Computed values

Calculations on monoclinic HfSeTe (P2/m) with PBE+D3(BJ) yield a unit-cell volume (Z = 2) of 159.4 Å³ and a volume per atom of 26.56 Å³.

Calculations on monoclinic PtCu (C2/m) with PBEsol yield a volume of the conventional unit cell of 107.1 Å³ and a number of formula units Z of 4.